Computed values

With r2SCAN+U+rVV10 and HSE06, we obtain for RbTiBr3 in P-1 a strongest IR peak position of 211 cm^-1, a maximum IR mode intensity of 131 km/mol, a total infrared absorption intensity of 373 km/mol and an ωLO,max of 257 cm^-1.